Computed values

Crystal & Functional & Result \\
\hline
Pm-3n W(110) on F-43m BN(110) & r²SCAN+rVV10 & shortest film–substrate distance 2.08 Å; interfacial dipole energy -0.477 eV \\
NaAlF$_4$(010) with a VNi$_3$(001) overlayer & r²SCAN+rVV10 & shortest film–substrate distance 2.34 Å; interfacial dipole energy 2.30 eV \\
Si(111) with a CaO(100) overlayer, fit 2 & r²SCAN+rVV10 & shortest film–substrate distance 1.77 Å \\
Fm-3m ThGe(100) on Cc Ga2S3(010) & r²SCAN+rVV10 & shortest film–substrate distance 2.29 Å \\
KNbO$_3$(010) with a hexagonal Co(10$\bar{1}$1) overlayer & r²SCAN+rVV10 & shortest film–substrate distance 1.99 Å; interfacial dipole energy 0.591 eV \\
Ca$_2$Nb$_2$O$_7$(110) with a TiRu(110) overlayer & r²SCAN+rVV10 & shortest film–substrate distance 1.79 Å; interfacial dipole energy 1.08 eV \\
F-43m GaSb(100) on F-43m CuI(100), fit 2 & r²SCAN+rVV10 & shortest cross-interface distance d$_{min}$ 2.47 Å \\
Zr$_3$GeO$_8$(103) with a LiPd(10$\bar{1}$1) overlayer & r²SCAN+rVV10 & shortest film–substrate distance 1.81 Å; interfacial dipole energy -2.22 eV \\
tetragonal PbTiO$_3$(100) with a Fe$_3$Si(100) overlayer & r²SCAN+rVV10 & shortest film–substrate distance 1.90 Å; interfacial dipole energy 0.0245 eV \\
InBr(110) with a Cu$_3$TaSe$_4$(110) overlayer & r²SCAN+rVV10 & shortest film–substrate distance 2.39 Å \\
FeSi(100) with a Ru(10$\bar{1}$0) overlayer & r²SCAN+rVV10 & shortest film–substrate distance 2.25 Å; interfacial dipole energy 0.253 eV \\
Pnma Co2Si(101) on P63/m Si3N4(10-10) & r²SCAN+rVV10 & shortest film–substrate distance 1.83 Å; interfacial dipole energy -0.299 eV \\
NaI(110) with an Al(100) overlayer, fit 4 & r²SCAN+rVV10 & shortest film–substrate distance 3.23 Å; interfacial dipole energy 0.431 eV \\
P-3m1 SiTe2(0001) on C2/m In2Ge2O7(110), fit 3 & r²SCAN+rVV10 & shortest film–substrate distance 2.98 Å; interfacial dipole energy -0.613 eV \\
AlP(110) with a V$_3$B$_2$(100) overlayer & r²SCAN+rVV10 & shortest film–substrate distance 2.11 Å; interfacial dipole energy -0.34 eV \\
Pm-3m VIr3(110) on Pnma LaCrO3(001) & r²SCAN+rVV10 & shortest film–substrate distance 1.78 Å; interfacial dipole energy -0.137 eV \\
MgO(100) with a SrNbO$_3$(010) overlayer & r²SCAN+rVV10 & shortest film–substrate distance 2.16 Å; interfacial dipole energy 0.0526 eV \\
SrSb$_2$O$_6$(11$\bar{2}$0) with a TiIr$_3$(111) overlayer & r²SCAN+rVV10 & shortest film–substrate distance 1.98 Å; interfacial dipole energy 0.518 eV \\
Im-3m Mo(110) on Pm-3m KHgF3(110) & r²SCAN+rVV10 & shortest film–substrate distance 2.16 Å; interfacial dipole energy -0.255 eV \\
Si(111) with a Mg$_2$Si(111) overlayer & r²SCAN+rVV10 & shortest film–substrate distance 2.52 Å \\
YVO$_4$(110) with a LaTe(100) overlayer & r²SCAN+rVV10 & shortest film–substrate distance 2.27 Å; interfacial dipole energy -1.84 eV \\
Pm-3m NbIr3(110) on Imma Ca3GeO(121) & r²SCAN+rVV10 & shortest film–substrate distance 2.42 Å; interfacial dipole energy 2.62 eV \\
SrSi$_6$N$_8$(110) with a SnS$_2$(0001) overlayer, fit 2 & r²SCAN+rVV10 & shortest film–substrate distance 2.13 Å \\
SnSe(010) [Cmcm] with a ZnGa$_2$O$_4$(100) overlayer & r²SCAN+rVV10 & shortest film–substrate distance 2.11 Å; interfacial dipole energy 1.03 eV \\
Pnma GeS(001) on I-42d SiO2(110) & r²SCAN+rVV10 & shortest film–substrate distance 1.87 Å \\
rhombohedral Ga$_2$O$_3$(10$\bar{1}$1) with a Ta$_2$C(10$\bar{1}$0) overlayer & r²SCAN+rVV10 & shortest film–substrate distance 1.96 Å; interfacial dipole energy -0.465 eV \\
Pmmn Cu3Al(001) on Pna21 LiB3O5(210) & r²SCAN+rVV10 & shortest film–substrate distance 1.83 Å; interfacial dipole energy 0.88 eV \\
Sr$_2$Ta$_2$O$_7$(010) with a Pd(110) overlayer & r²SCAN+rVV10 & shortest film–substrate distance 2.20 Å; interfacial dipole energy 0.819 eV \\
ZnSnF$_6$(01$\bar{1}$2) with a Si$_2$N$_2$O(100) overlayer & r²SCAN+rVV10 & shortest film–substrate distance 1.68 Å \\
AlGaN$_2$(010) [wurtzite (10-10)] with a Ti(10$\bar{1}$1) overlayer & r²SCAN+rVV10 & shortest film–substrate distance 1.89 Å; interfacial dipole energy -0.51 eV \\
BaMoO$_4$(001) with a PdSe(001) overlayer & r²SCAN+rVV10 & shortest film–substrate distance 2.19 Å \\
P6/mmm ScB2(0001) on P21 Te2O5(001) & r²SCAN+rVV10 & shortest film–substrate distance 1.95 Å; interfacial dipole energy -1.58 eV \\